Calculated properties

compound & space group & functional & result \\
\hline
Sc$_2$S$_2$Te & P$\bar{3}$m1 & DFT-PBEsol & unit cell volume 110.5 Å³; number of formula units Z 1 \\
PdTbAs & Pnma & DFT-r2SCAN & unit cell volume (12 atoms) 231.5 Å³ \\
FeNi$_2$LiO$_4$ & Cmmm & r2SCAN+U & unit cell volume 145.9 Å³; number of atoms in the cell 16 \\
Ir$_5$V & P4/mmm & DFT-PBEsol & cell volume V (6 atoms) 83.06 Å³ \\
PbHgS & P3m1 & rev-vdW-DF2 & volume of the conventional unit cell (Z = 1) 85.63 Å³ \\
lacunar spinel Nb$_4$GaSe$_8$ & - & DFT-r2SCAN & unit cell volume (Z = 4) 1155 Å³; volume per atom 22.21 Å³ \\
BiLiTe$_2$ & R$\bar{3}$m & r2SCAN+rVV10 & volume of the conventional unit cell (hexagonal axes) 352.2 Å³; number of atoms in the cell 12 \\
Cs2S & Pnma & PET-OMAD-S (machine-learned potential) & conventional cell volume (12 atoms) 459.8 Å³ \\
Ga$_2$Co$_2$Mn$_4$B & I4/mmm & DFT-r2SCAN & volume of the unit cell 221.0 Å³; number of atoms in the cell 18 \\
In$_2$CdI$_4$ & P2$_1$ & r2SCAN+rVV10 & volume of the conventional unit cell (Z = 2) 556.1 Å³; volume per atom 39.72 Å³ \\
GaPd$_3$Ca$_2$ & R$\bar{3}$m & SCAN & volume of the conventional unit cell (hexagonal axes) 332.3 Å³; number of formula units Z 3 \\
CoNiO$_3$ & R$\bar{3}$m & DFT-r2SCAN & conventional cell volume (hexagonal axes, 30 atoms) 285.9 Å³ \\